Simulation summary

Sc1 Zn1 Zr2 (space group P4mm, #99)
functional: DFT (r2SCAN)
mean Bader basin volume (Sc): 13.8 Å³
mean Bader basin volume (Zr): 23.4 Å³
mean Bader basin volume (Zn): 23.6 Å³